DFT results

crystal	space group	theory	result
Os4AlSi3	P4/mmm	r²SCAN	spin polarisation of the current, negative for the minority spin 0.00 %; lowest plasma frequency of any direction 5.52 eV; highest plasma frequency of any direction 6.19 eV; resistivity times mean free path 12.4 10⁻¹⁶ Ω m²; resistivity times mean free path, along the best axis 11.7 10⁻¹⁶ Ω m²; resistivity times mean free path, along the worst axis 13.9 10⁻¹⁶ Ω m²
AlB2-type ZrB<sub>2</sub>	-	r²SCAN	spin polarisation of the current, negative for the minority spin 0.00 %; lowest plasma frequency of any direction 4.44 eV; highest plasma frequency of any direction 4.61 eV; resistivity times mean free path 23.1 10⁻¹⁶ Ω m²; resistivity times mean free path, along the best axis 22.5 10⁻¹⁶ Ω m²; resistivity times mean free path, along the worst axis 24.2 10⁻¹⁶ Ω m²
Rh3Cu5	R-3m	r²SCAN	spin polarisation of the current, negative for the minority spin 2 %; lowest plasma frequency of any direction 4.82 eV; highest plasma frequency of any direction 5.39 eV; resistivity times mean free path 7.9 10⁻¹⁶ Ω m²; resistivity times mean free path, along the best axis 7.7 10⁻¹⁶ Ω m²; resistivity times mean free path, along the worst axis 8.2 10⁻¹⁶ Ω m²
B1 YTe	-	r2SCAN+rVV10	spin polarisation of the current, negative for the minority spin 0.00 %; root-mean-square Fermi velocity 8.28 10⁵ m/s; lowest plasma frequency of any direction 5.93 eV; resistivity times mean free path 12.0 10⁻¹⁶ Ω m²; resistivity times mean free path, along the best axis 12.0 10⁻¹⁶ Ω m²; resistivity times mean free path, along the worst axis 12.0 10⁻¹⁶ Ω m²
Y<sub>4</sub>GaN<sub>3</sub>	P6<sub>3</sub>/mmc	r²SCAN	spin polarisation of the current, negative for the minority spin 0.00 %; lowest plasma frequency of any direction 0.97 eV; highest plasma frequency of any direction 4.20 eV; resistivity times mean free path 24.5 10⁻¹⁶ Ω m²; resistivity times mean free path, along the best axis 16.8 10⁻¹⁶ Ω m²; resistivity times mean free path, along the worst axis 293.2 10⁻¹⁶ Ω m²
RaGaSi<sub>5</sub>	Pnma	r²SCAN	spin polarisation of the current, negative for the minority spin 0.00 %; lowest plasma frequency of any direction 0.90 eV; highest plasma frequency of any direction 5.79 eV; resistivity times mean free path 38.9 10⁻¹⁶ Ω m²; resistivity times mean free path, along the best axis 14.4 10⁻¹⁶ Ω m²; resistivity times mean free path, along the worst axis 384.2 10⁻¹⁶ Ω m²
Chevrel phase CaMo<sub>6</sub>Se<sub>8</sub>	-	r2SCAN+rVV10	spin polarisation of the current, negative for the minority spin 0.00 %; root-mean-square Fermi velocity 1.35 10⁵ m/s; lowest plasma frequency of any direction 1.08 eV; resistivity times mean free path 66.3 10⁻¹⁶ Ω m²; resistivity times mean free path, along the best axis 61.5 10⁻¹⁶ Ω m²; resistivity times mean free path, along the worst axis 69.0 10⁻¹⁶ Ω m²
LaRh<sub>2</sub>Al<sub>3</sub>	Cmcm	r²SCAN	spin polarisation of the current, negative for the minority spin 0.00 %; lowest plasma frequency of any direction 3.59 eV; highest plasma frequency of any direction 3.99 eV; resistivity times mean free path 17.3 10⁻¹⁶ Ω m²; resistivity times mean free path, along the best axis 15.6 10⁻¹⁶ Ω m²; resistivity times mean free path, along the worst axis 19.8 10⁻¹⁶ Ω m²